LDA predicts that HfSnPt2Se8 (P2/m) has a unit cell volume (12 atoms) of 263.9 Å³ and a volume per atom of 21.99 Å³. r2SCAN+rVV10 predicts that zinc-blende AlP (F-43m) has a unit cell volume (Z = 4) of 163.7 Å³ and a volume per atom of 20.46 Å³. r2SCAN predicts that InS2Ti (R-3m, rhombohedral) has a unit cell volume (hexagonal axes, Z = 3) of 256.3 Å³. r2SCAN gives B2Fe2Ta (I4/mmm, tetragonal) a unit cell volume (Z = 2) of 99.80 Å³ and a volume per atom of 9.980 Å³. PBEsol predicts that Pb2ZrTiO6 (Amm2) has a unit cell volume (20 atoms) of 269.4 Å³. r2SCAN+D3(BJ) predicts that Al3GaIn2Se6 (Cm, monoclinic) has a unit cell volume of 637.0 Å³, a number of atoms in the cell of 24 and a volume per atom of 26.54 Å³. r2SCAN gives C3Nb2Zr (Immm, orthorhombic) a unit cell volume (12 atoms) of 141.5 Å³. r2SCAN+rVV10 predicts that AuIrSn2 (P-3m1, trigonal) has a unit cell volume (Z = 1) of 82.72 Å³ and a volume per atom of 20.68 Å³. r2SCAN+U predicts that FeIrNa2O6 (P2_1/c, monoclinic) has a unit cell volume of 218.6 Å³ and a number of formula units Z of 2. PET-OMAD-S (machine-learned potential) predicts that BaPPd2Sb (Cm, monoclinic) has a unit cell volume (10 atoms) of 224.0 Å³. r2SCAN predicts that Ge5Sn (I-4m2, tetragonal) has a unit cell volume (12 atoms) of 297.4 Å³. r2SCAN gives AsF3O4Sn3 (R3, rhombohedral) a unit cell volume (hexagonal axes, Z = 3) of 606.3 Å³. r2SCAN+D3(BJ) predicts that GaN8Sc4Y3 (Pmmm, orthorhombic) has a unit cell volume (Z = 1) of 197.2 Å³. r2SCAN predicts that A15 GeV3 (Pm-3n, cubic) has a unit cell volume (Z = 2) of 106.2 Å³ and a volume per atom of 13.27 Å³. r2SCAN gives C2CrTi (R-3m, rhombohedral) a unit cell volume (hexagonal axes, Z = 3) of 109.5 Å³. PBEsol gives Au3CuCl4 (I-42m) a unit cell volume of 373.1 Å³ and a number of atoms in the cell of 16. HSE06 predicts that ordered Na0.5Li0.5CuH2 (I-42m, tetragonal) has a unit cell volume (16 atoms) of 158.7 Å³ and a volume per atom of 9.920 Å³. MACE-MPA-0 (machine-learned potential) gives S3SiSr (Pm-3m, cubic) a unit cell volume of 102.2 Å³, a number of formula units Z of 1 and a volume per atom of 20.43 Å³. PBEsol gives rhombohedral potassium metaniobate a unit cell volume (hexagonal axes) of 195.8 Å³ and a number of formula units Z of 3. PBE gives CuTbZn (Imm2, orthorhombic) a unit cell volume (12 atoms) of 229.3 Å³ and a volume per atom of 19.11 Å³. r2SCAN gives Hf2MoSb (P4/mmm, tetragonal) a unit cell volume of 79.25 Å³ and a number of formula units Z of 1. LDA gives S2SeTeZn4 (Cm, monoclinic) a unit cell volume of 343.9 Å³ and a number of formula units Z of 2. r2SCAN predicts that Heusler LuNi2Sn (Fm-3m) has a unit cell volume of 255.0 Å³ and a number of atoms in the cell of 16. r2SCAN gives Sn2Pb3Se6 (C2) a unit cell volume of 666.4 Å³ and a number of formula units Z of 2.